{"compound": "Sb2Si3O9", "space_group": "P63/m", "method": "r2SCAN+rVV10", "isochoric specific heat at 298 K [J/(g K)]": 0.491}
{"compound": "ZrGeTeSe3", "space_group": "Cmc21", "method": "r2SCAN+rVV10", "isochoric specific heat at 298 K [J/(g K)]": 0.269}
{"compound": "Li4(OH)3Cl", "space_group": "P21/m", "method": "r²SCAN", "isochoric specific heat at 298 K [J/(g K)]": 1.57}
{"compound": "Sr3Si2As4", "space_group": "C2/c", "method": "r2SCAN+rVV10", "isochoric specific heat at 298 K [J/(g K)]": 0.336}